Computed values

Within DFT-r2SCAN, NaCl-type TmBi is found to have a unit-cell volume of 241.7 Å³ and a number of formula units Z of 4.
Y$_{2}$CdSe$_{4}$ (P3m1) was studied in DFT-PBE, where its unit-cell volume (7 atoms) equals 238.5 Å³.